Calculated properties

| Crystal | Space group | Theory | Logarithmic volume derivative of the magnetic moment | Bulk modulus of elasticity [GPa] |
|---|---|---|---|---|
| rhombohedral ZrNbMn4 | R3m, No. 160 | r2SCAN meta-GGA | 1.51 | 86.5 |